Calculated properties

r²SCAN predicts that the 151Eu Mössbauer spectrum of Na3Eu3AlP4 (space group P63mc) has a Eu Mössbauer shift δ (w.r.t. EuF3) of -10.0 mm/s, a Eu quadrupole coupling constant of -9.34 mm/s, a V_zz at the Eu nucleus of -7.43 ×10²¹ V/m² and an asymmetry parameter of the electric field gradient at Eu of 0.70.
r²SCAN predicts that Eu-151 Mossbauer data on tetragonal EuNi2SiP (space group I4mm) has a Eu Mössbauer shift δ (w.r.t. EuF3) of -5.9 mm/s, a Eu quadrupole coupling constant of -2.31 mm/s, a V_zz at the Eu nucleus of -1.84 ×10²¹ V/m² and an asymmetry parameter of the electric field gradient at Eu of 0.17.
r²SCAN predicts that Eu-151 Mossbauer data on quadruple perovskite EuCu3Fe4O12 has a Eu Mössbauer shift δ (w.r.t. EuF3) of -1.9 mm/s.